Calculated properties

PET-OMAD-S (machine-learned potential) run on MoN2Ta in Cmc2_1, orthorhombic finished: lowest optical phonon at the zone centre (negative if imaginary) = 155.8 cm⁻¹, mean linear thermal expansion coefficient at 300 K = 5.686 10⁻⁶/K, mean Grüneisen parameter at 300 K = 1.813, heat capacity at constant pressure at 300 K = 77.80 J/(mol K), entropy at 298.15 K = 72.20 J/(mol K)
PET-OMAD-S (machine-learned potential) run on BaAs2P in C2/m finished: lowest optical phonon at the zone centre (negative if imaginary) = 53.20 cm⁻¹, mean linear thermal expansion coefficient at 300 K = 14.43 10⁻⁶/K, mean Grüneisen parameter at 300 K = 1.145, heat capacity at constant pressure at 300 K = 94.96 J/(mol K), entropy at 298.15 K = 151.52 J/(mol K)
PBEsol run on delafossite AgAlO2 in R-3m, rhombohedral finished: lowest optical phonon at the zone centre (negative if imaginary) = 100.2 cm⁻¹, mean linear thermal expansion coefficient at 300 K = 7.224 10⁻⁶/K, thermal expansion coefficient across the c axis at 300 K = 9.061 10⁻⁶/K, mean Grüneisen parameter at 300 K = 1.306, heat capacity at constant pressure at 300 K = 74.24 J/(mol K), entropy at 298.15 K = 70.92 J/(mol K)
r²SCAN run on MoP in P6_3/mmc, hexagonal finished: lowest optical phonon at the zone centre (negative if imaginary) = 169.7 cm⁻¹, mean linear thermal expansion coefficient at 300 K = 7.247 10⁻⁶/K, thermal expansion coefficient across the c axis at 300 K = 8.349 10⁻⁶/K, thermal expansion coefficient along the c axis at 300 K = 5.042 10⁻⁶/K, mean Grüneisen parameter at 300 K = 1.920, heat capacity at constant pressure at 300 K = 44.26 J/(mol K)
PBEsol run on As2Mo in C2/m, monoclinic finished: lowest optical phonon at the zone centre (negative if imaginary) = 138.4 cm⁻¹, mean linear thermal expansion coefficient at 300 K = 7.838 10⁻⁶/K, mean Grüneisen parameter at 300 K = 1.558, heat capacity at constant pressure at 300 K = 70.89 J/(mol K), entropy at 298.15 K = 87.60 J/(mol K)
r²SCAN run on AgPbSb in F-43m, cubic finished: lowest optical phonon at the zone centre (negative if imaginary) = 49.50 cm⁻¹, mean linear thermal expansion coefficient at 300 K = 24.74 10⁻⁶/K, mean Grüneisen parameter at 300 K = 2.947, heat capacity at constant pressure at 300 K = 78.75 J/(mol K), entropy at 298.15 K = 164.16 J/(mol K)
PBEsol run on AlO6Sr2V in Fm-3m, cubic finished: lowest optical phonon at the zone centre (negative if imaginary) = 104.2 cm⁻¹, mean linear thermal expansion coefficient at 300 K = 9.744 10⁻⁶/K, mean Grüneisen parameter at 300 K = 1.846, heat capacity at constant pressure at 300 K = 196.1 J/(mol K), entropy at 298.15 K = 189.7 J/(mol K), mean electronic relative permittivity = 6.312
PBEsol run on Al2As3B in I-4m2, tetragonal finished: lowest optical phonon at the zone centre (negative if imaginary) = 80.51 cm⁻¹, mean linear thermal expansion coefficient at 300 K = 4.524 10⁻⁶/K, mean Grüneisen parameter at 300 K = 0.650, heat capacity at constant pressure at 300 K = 126.96 J/(mol K), entropy at 298.15 K = 147.90 J/(mol K)
r²SCAN run on L11-ordered AuCu finished: lowest optical phonon at the zone centre (negative if imaginary) = 111.6 cm⁻¹, mean linear thermal expansion coefficient at 300 K = 17.58 10⁻⁶/K, thermal expansion coefficient across the c axis at 300 K = 21.59 10⁻⁶/K, thermal expansion coefficient along the c axis at 300 K = 9.562 10⁻⁶/K, mean Grüneisen parameter at 300 K = 2.936, heat capacity at constant pressure at 300 K = 51.16 J/(mol K) [measured: AuCu (phase not stated): heat capacity 11.9 cal/(mol K) (298.15 K); AuCu (ordered, face-centred tetragonal, P4/mmm): linear thermal expansion coefficient 13.3 10⁻⁶/K (293 K)]
PET-OMAD-S (machine-learned potential) run on CHf3N3Ti in Pm-3m, cubic finished: lowest optical phonon at the zone centre (negative if imaginary) = 146.5 cm⁻¹, mean linear thermal expansion coefficient at 300 K = 6.741 10⁻⁶/K, mean Grüneisen parameter at 300 K = 1.744, heat capacity at constant pressure at 300 K = 155.52 J/(mol K), entropy at 298.15 K = 161.44 J/(mol K)
PBEsol run on Ba2CuO3 in Immm, orthorhombic finished: lowest optical phonon at the zone centre (negative if imaginary) = 88.08 cm⁻¹, mean linear thermal expansion coefficient at 300 K = 15.44 10⁻⁶/K, mean Grüneisen parameter at 300 K = 1.926, heat capacity at constant pressure at 300 K = 137.58 J/(mol K), entropy at 298.15 K = 176.28 J/(mol K)
PBEsol run on Cd2Si2P3As in C2 finished: lowest optical phonon at the zone centre (negative if imaginary) = 56.96 cm⁻¹, mean linear thermal expansion coefficient at 300 K = 4.621 10⁻⁶/K, mean Grüneisen parameter at 300 K = 0.654, heat capacity at constant pressure at 300 K = 174.08 J/(mol K), entropy at 298.15 K = 228.08 J/(mol K)
r²SCAN run on HfSn2SiO8 in Cmm2 finished: lowest optical phonon at the zone centre (negative if imaginary) = 104.8 cm⁻¹, mean linear thermal expansion coefficient at 300 K = 3.464 10⁻⁶/K, mean Grüneisen parameter at 300 K = 0.907, heat capacity at constant pressure at 300 K = 213.6 J/(mol K), entropy at 298.15 K = 189.5 J/(mol K)
PET-OMAD-S (machine-learned potential) run on BiInTe2 in R-3m, rhombohedral finished: lowest optical phonon at the zone centre (negative if imaginary) = 59.62 cm⁻¹, mean linear thermal expansion coefficient at 300 K = 18.89 10⁻⁶/K, mean Grüneisen parameter at 300 K = 1.610, heat capacity at constant pressure at 300 K = 101.28 J/(mol K), entropy at 298.15 K = 207.56 J/(mol K)
PBEsol run on CaSb in P6_3/mmc, hexagonal finished: lowest optical phonon at the zone centre (negative if imaginary) = 57.22 cm⁻¹, mean linear thermal expansion coefficient at 300 K = 16.02 10⁻⁶/K, thermal expansion coefficient across the c axis at 300 K = 9.077 10⁻⁶/K, thermal expansion coefficient along the c axis at 300 K = 29.91 10⁻⁶/K, mean Grüneisen parameter at 300 K = 1.534, heat capacity at constant pressure at 300 K = 49.34 J/(mol K)
r²SCAN run on Ag2GaInS4 in I-4 finished: lowest optical phonon at the zone centre (negative if imaginary) = 30.90 cm⁻¹, mean linear thermal expansion coefficient at 300 K = 5.348 10⁻⁶/K, mean Grüneisen parameter at 300 K = 0.627, heat capacity at constant pressure at 300 K = 184.00 J/(mol K), entropy at 298.15 K = 288.08 J/(mol K)